DFT results

non-crystalline iron-hafnium-boron (69 at.% Fe, 17 at.% Hf and 14 at.% B) / DFT (r2SCAN) (remark: a learned potential made the glass) / vibrational entropy at 300 K: 3.45 k_B per atom / zero-point energy: 42.0 meV/atom